Computed values

Within r2SCAN shifted to the HSE06 gap, Fr(NH3)NH2 (space group Pnma) is found to have a real part of the refractive index for E ∥ a at 589 nm of 1.68, a n (E ∥ b, λ = 589 nm) of 1.74 and a nc(589 nm) of 1.68.
AlMnHf (space group Imma, orthorhombic) was studied in r2SCAN, where its ΔHf equals -0.39 eV/atom.
NiLaSb (space group P63/mmc, hexagonal) (+3.6% (10-10) biaxial strain) was studied in PBEsol+DMFT, where its long-time d-shell moment in the paramagnet (maximum over sites) equals 0.062 μ_B, its largest instantaneous d-shell moment m_inst equals 0.967 μ_B and its mass enhancement m*/m equals 1.156.
L12 Ni3Ti was studied in PET-OMat-S (machine-learned potential) (remark: without LO-TO splitting), where its highest phonon wavenumber at q = 0 (without LO–TO splitting) equals 271 cm⁻¹.
β-quartz SiO2 was studied in r2SCAN, where its Si–O nearest-neighbor distance equals 1.61 Å.
the (111) RhAgF6 surface (space group P-1, triclinic) (terminated by 0.5 F (out of AgRhF2) over a half-occupied layer of F, a half-occupied layer of AgRhF2, a half-occupied layer of F, 2 F, AgRhF1.5 (out of AgRhF2) and 2 F, from the bulk band edges) was studied in r2SCAN, where its VBM depth below vacuum equals 7.98 eV.
AlBa2S4 (space group P-1, triclinic) was studied in r2SCAN+rVV10 shifted to the HSE06 gap, where its direct absorption edge (α = 1 μm⁻¹) equals 3.80 eV, its calculated optical absorption onset relative to Eg equals 0.91 eV, its direct absorption edge (α = 10 μm⁻¹) equals 4.68 eV, its linear absorption coefficient (direct transitions, 589 nm) equals 0.00 per μm and its limiting efficiency of a 0.5-micrometre-thick solar cell based on the direct absorption spectrum equals 2.2 %.
Within r2SCAN+rVV10 with HSE06 band edges, the Se(Al) defect in AlAgSiSe4 (space group I-4, tetragonal) (growth conditions most conducive to defect formation) (remark: further charges may be stable) is found to have an E_form at the VBM (q = +1) of 0.78 eV, an E_form at the VBM (q = 0) of 1.46 eV, an E_form at the VBM (q = -1) of 2.72 eV, an E_form at the VBM (q = -2) of 5.12 eV and an E_form at the VBM (q = -3) of 7.45 eV.